monoclinic ordered K1.5Na0.5CeS3 (C2/m) by r2SCAN+rVV10 => hole mass along the a-axis 2.8 m₀, hole effective mass along b 3.1 m₀, hole effective mass perpendicular to the ab plane 22 m₀
rhombohedral Sc6ReO12 (R-3) by r²SCAN => hole eff. mass (ab plane) 44 m₀, hole effective mass along the c axis 42 m₀
monoclinic Rb2CeAc2O6 (C2/m) by r²SCAN => mh at 17° to [100] 1.1 m₀, hole effective mass along b 4.9 m₀, hole effective mass mh* at 17° from the (001) normal 8.3 m₀
monoclinic Cs2TlPu3O12 (C2/m) by r²SCAN => hole effective mass at 10° from the c axis 2.2 m₀, hole effective mass along b 2.2 m₀, hole effective mass mh* at 10° from the (100) normal 17 m₀
rhombohedral YCd2SbO6 (R3) by r²SCAN => hole eff. mass (ab plane) 3.7 m₀, hole effective mass along the c axis 4.3 m₀
triclinic C24H20Mn3N10O10 (P-1) by r2SCAN+rVV10 => hole effective mass at 4° from the c axis 12 m₀
monoclinic Rb2CrF8 (C2/m) by r²SCAN => hole effective mass along b 14 m₀
BaGdNiFeO5 (P4mm) by r2SCAN+U => hole eff. mass (ab plane) 0.73 m₀, hole effective mass along the c axis 37 m₀